{"formula": "Fm-3m Cu(111) on Fm-3m LaH2(111)", "xc": "r2SCAN+rVV10", "ideal work of separation [J/m²]": 2.07, "shortest interfacial contact distance [Å]": 1.74, "contact potential difference Φ(Cu) − Φ(LaH₂) [eV]": 2.17}
{"formula": "monoclinic BiBO₃", "sg": "#14", "case": "O self-interstitial", "xc": "r2SCAN with HSE06 band edges", "remark": "further charges may be stable", "ZPL (e⁻ capture at q = -1) [eV]": 3.11, "Franck–Condon shift for electron capture at charge -1 [eV]": 1.47, "average phonon energy ⟨ħω⟩ for electron trapping at a defect of charge -1 [meV]": 70, "classical nonradiative multiphonon (NMP) barrier for electron capture in charge state -1 [eV]": 0.46, "PL band maximum ħω_max for radiative capture of a CBM electron in charge state -1 [eV]": 1.64, "emission FWHM at 300 K for electron capture in charge state -1 [eV]": 0.81}
{"formula": "YScSeS", "sg": "R3m", "xc": "r²SCAN", "C_abs/V of a small sphere in water (400–700 nm) [μm²/μm³]": 32, "C_abs/V of a small sphere in water (700–1350 nm) [μm²/μm³]": 6.4}
{"formula": "ScPt2Au", "sg": "I-4m2", "xc": "r²SCAN", "Pt–Au nearest-neighbor distance [Å]": 2.81, "Sc–Pt nearest-neighbor distance [Å]": 2.81}